Computed values

CoWN2 (P63mc); DFT (LDA) (remark: not the ground state; doubtful); cell volume (Z = 2): 77.13 Å³
CaYRhGa (Amm2); DFT-r2SCAN; cell volume: 186.1 Å³; number of atoms in the cell: 8; volume per atom: 23.26 Å³
zinc-blende SnC (F-43m); optB88-vdW; cell volume (Z = 4): 136.1 Å³
TiSi2 (P21/m); DFT-PBEsol; cell volume (6 atoms): 83.45 Å³
La4SiSbTe2 (Imma); DFT-r2SCAN; cell volume (32 atoms): 1076 Å³
C10H6Cl6N2O2 (P-1); rVV10; cell volume: 346.9 Å³; number of formula units Z: 1
BiTeS (C2/m); rev-vdW-DF2; cell volume (12 atoms): 369.0 Å³
HgBeTe2 (I-42d); r²SCAN+rVV10; cell volume (Z = 4): 444.8 Å³; volume per atom: 27.80 Å³